Calculated properties

crystal & symmetry & system & method & remark & result \\
\hline
monoclinic GaAl$_{5}$P$_{4}$As$_{2}$ & Cm & - & GFN1-xTB (tight binding) & - & atomic volume 21.6 A^3/atom \\
trigonal Sr$_{3}$Mg$_{2}$Cu$_{2}$As$_{4}$ & P$\bar{3}$m1 & Li dopant on a Sr site (Li$_{\mathrm{Sr}}$), site 2c at 0 0 0.27 & HSE06 hybrid DFT & - & acceptor level (0/-) above E$_{v}$ 0.02 eV; acceptor level (0/-) below E$_{c}$ 0.98 eV \\
triclinic Na$_{2}$Pt$_{3}$Sb$_{2}$O$_{12}$(0001) surface & P$\bar{1}$ & - & r2SCAN+rVV10 & - & surface energy γ 0.25 J m-2 \\
YSc3Rh & Pmmn & - & r2SCAN meta-GGA & - & rigidity modulus 22.1 GPa; elastic modulus 59.1 GPa; ν 0.34; ρ$_{calc}$ 4.62 g/cm3; bulk modulus −V(∂P/∂V) 60.9 GPa; A^U 0.80 \\
rhombohedral Sr$_{4}$ZnRe$_{2}$O$_{12}$ & R$\bar{3}$m & - & r2SCAN meta-GGA & - & avg. Bader vol. (Sr) 15.9 Å³; avg. Bader vol. (Zn) 8.0 Å³; avg. Bader vol. (Re) 8.4 Å³; avg. Bader vol. (O) 12.5 Å³ \\
ZnBeSe2 & P-4m2 & (001) surface, ending in half a plane of Be over Se, from the bulk band edges & r2SCAN meta-GGA & - & surface electron affinity 2.67 eV \\
monoclinic As$_{2}$Se$_{3}$ & - & F dopant on a Se site (F$_{\mathrm{Se}}$), site 4e at 0.13 0.62 0.6, in the growth that favours it most & r2SCAN+rVV10 with HSE06 band edges & - & formation energy (charge +1, Fermi level at VBM) 0.22 eV; formation energy (charge 0, Fermi level at VBM) 1.18 eV; formation energy (charge -1, Fermi level at VBM) 2.40 eV \\
Cu2HgSnSeS3 & Cm & - & HSE06 hybrid DFT & - & calculated smallest direct gap 0.62 eV; calculated energy gap including spin-orbit interaction 0.61 eV; calculated lowest direct energy gap with spin–orbit effects 0.61 eV \\
orthorhombic Bi$_{2}$Se$_{3}$(101) surface & - & Se termination above Se & r2SCAN+rVV10 & - & surface energy γ 0.32 J m-2 \\
monoclinic Ba$_{4}$LaPu$_{3}$O$_{12}$ & C2/m & - & r2SCAN+U & - & distance to the convex hull 30 meV/atom; ρ$_{calc}$ 7.74 g/cm3 \\
InGaZnO$_{4}$ glass & - & W dopant on a Ga site (W$_{\mathrm{Ga}}$), mean over sites & HSE06 hybrid DFT & this method missed its lab check; a learned potential made the glass; only 1 of 6 sites gave a value & vertical transition level (0 → +1) relative to the valence band maximum 2.28 eV; E$_{CBM}$ − ε$_{vert}$(0→+1) 0.51 eV; vertical transition level (-1 → 0) relative to the valence band maximum 2.79 eV; E$_{CBM}$ − ε$_{vert}$(-1→0) 0.00 eV \\
tetragonal Ag$_{2}$MgGeO$_{4}$ & I$\bar{4}$ & - & r2SCAN meta-GGA & - & calculated energy band gap 0.82 eV \\
Ba2HgSe2F2 & P-4m2 & - & r2SCAN meta-GGA & - & elastic modulus C$_{13}$ 38.62 GPa; elastic modulus C$_{33}$ 56.86 GPa; elastic modulus C$_{44}$ 30.67 GPa; ν$_{VRH}$ 0.290; longitudinal acoustic velocity (polycrystalline average) 3.564 km/s; v$_{t}$ (polycrystal) 1.938 km/s \\
MgCoCrO4 & Imma, no. 74 & temperature: 300 & r2SCAN+U & - & Γ$_{4ph}$/Γ$_{total}$ of heat-carrying phonons at 300 K (r2SCAN+U, BTE) 2.3 %; MFP above which phonons contribute half of κ$_{L}$ at 300 K from the Boltzmann transport equation with r²SCAN+U 182.4 nm \\
tetragonal Y$_{2}$MnO$_{2}$Se$_{2}$ & P$\bar{4}$m2 & - & HSE06 hybrid DFT & - & calculated energy band gap 2.97 eV \\
TaAu4Zn5 & P4/mmm & - & r2SCAN meta-GGA & - & interband contribution to ε$_{2}$ at 3 eV 11; interband contribution to ε$_{2}$ at 5 eV 6.4 \\
tetragonal LaOF & P4/nmm & C dopant on an O site (C$_{\mathrm{O}}$) & r2SCAN with HSE06 band edges & - & number of unpaired spins in charge state +4 0.00; number of unpaired spins in charge state +1 1; number of unpaired spins in charge state 0 0.00; number of unpaired spins in charge state -1 1; number of unpaired spins in charge state -2 0.00 \\
tetragonal Ca$_{4}$ZnO$_{5}$ & I4 & - & HSE06 hybrid DFT & - & calculated energy band gap 4.88 eV \\
orthorhombic PtAgCuAl & Pmmm & +1.5% shear strain between [010] and [100] & DFT (PBEsol) & - & density of states within about 0.2 eV of the Fermi energy 0.383 states/eV per atom; average electron speed at the Fermi level 6.835 10⁵ m/s; E$_{strain}$ 0.994 meV/atom; shearing stress (τ) 1.462 GPa \\
ZnSc2S4 & Fd-3m & S vacancy, in the growth that favours it most & r2SCAN with HSE06 band edges & further charges may be stable & formation energy for E$_{F}$ in the middle of the band gap 0.28 eV \\
monoclinic Na$_{2}$In$_{2}$As$_{3}$ & C2/m & - & r2SCAN+rVV10 & - & atomic volume 24.6 A^3/atom \\
monoclinic Sr$_{2}$NbN$_{3}$ & C2/c & vacant Sr site (Va$_{\mathrm{Sr}}$), site 8f at 0.24 0.2 0.86 & HSE06 hybrid DFT & further charges may be stable & transition level (0/2-) above E$_{v}$ 1.17 eV; transition level (0/2-) below E$_{c}$ 2.19 eV \\
tetragonal Rb$_{2}$CrCl$_{4}$ & I4/mmm & - & HSE06 hybrid DFT & doubtful & calculated energy band gap 0.79 eV \\
monoclinic Pd$_{2}$Pt$_{12}$B$_{5}$ & C2/m & - & r2SCAN meta-GGA & - & density of states at the Fermi energy including spin-orbit interaction 0.52 per eV per atom \\
Mg3Ir3Si8 & F-43m & - & r2SCAN meta-GGA & - & enthalpy of formation -0.48 eV/atom \\
orthorhombic Ra$_{2}$SO & Imm2 & - & r2SCAN+D4 & - & atomic volume 29.7 A^3/atom \\
hexagonal La$_{2}$O$_{3}$ & P$\bar{3}$m1 & Zr–Ge defect pair (Zr$_{\mathrm{La}}$–Ge$_{\mathrm{La}}$) & HSE06 hybrid DFT & Ge_La–Zr_La(0) has rearranged away from the named sites; the host may rearrange around Ge_La–Zr_La(0) & transition level (2+/0) above E$_{v}$ 3.28 eV; transition level (2+/0) below E$_{c}$ 2.03 eV; transition level (0/2-) above E$_{v}$ 4.35 eV; transition level (0/2-) below E$_{c}$ 0.95 eV \\
FeCuN & P4/nmm & at 12 GPa & SevenNet-l3i5 (machine-learned potential) & - & min. optical phonon freq. at Γ (imag. as negative) 68.22 cm-1 \\
monoclinic C$_{6}$H$_{8}$As$_{2}$ & P2$_{1}$/c & at 2 GPa & PBEsol+D3(BJ) & - & calculated minimum direct band gap 0.911 eV \\
monoclinic Fe$_{3}$Al$_{8}$ & C2/c & - & r2SCAN meta-GGA & - & largest sphere-integrated spin magnetic moment 1.18 μB \\
tetragonal Sc$_{2}$NiPtC & P4/mmm & neutral vacant Pt site (Va$_{\mathrm{Pt}}$), Pt-rich & r2SCAN meta-GGA & - & formation energy before relaxation 2.33 eV; change in net magnetic moment 0.0 μB \\
LiCa4Ag3 & Pmm2 & - & r2SCAN meta-GGA & - & Drude plasma frequency 4.17 eV; √⟨v_F²⟩ 5.59 ×10⁵ m/s; bulk resistivity × electron mean free path 17.1 ×10⁻¹⁶ Ω m²; ħω_p,min 3.84 eV; max. plasma freq. 4.73 eV; resistivity × MFP along the best axis 13.8 ×10⁻¹⁶ Ω m² \\